mBEEF predicts that CaLa2HfO6 [P-6m2] has an onset of the high-absorption region (α ≥ 10/μm) of 4.881 eV, a R at 589 nm of 11.81 %, a RI at 589 nm of 2.047, an imaginary refractive index (589 nm) of 0.010, a RI at 193 nm of 2.596 and an imaginary refractive index (193 nm) of 1.066.
HSE06 predicts that BaAu2SiS3Se [P1] (fixed BaAg2SiS3Se cell) has an onset of the high-absorption region (α ≥ 10/μm) of 2.801 eV, a R at 589 nm of 23.87 %, a RI at 589 nm of 2.907, an imaginary refractive index (589 nm) of 0.092, a RI at 193 nm of 2.227 and an imaginary refractive index (193 nm) of 1.642.
GW (G₀W₀@HSE06) predicts that SbGaCl6 [C2] has an onset of the high-absorption region (α ≥ 10/μm) of 5.368 eV, a R at 589 nm of 10.41 %, a RI at 589 nm of 1.953, an imaginary refractive index (589 nm) of 0.000, a RI at 193 nm of 2.437 and an imaginary refractive index (193 nm) of 1.475.
DD-r²SCANH gives Al3B3N3SbP2 [P31m] an onset of the high-absorption region (α ≥ 10/μm) of 3.400 eV, a R at 589 nm of 23.75 %, a RI at 589 nm of 2.900, an imaginary refractive index (589 nm) of 0.058, a RI at 193 nm of 2.525 and an imaginary refractive index (193 nm) of 1.726.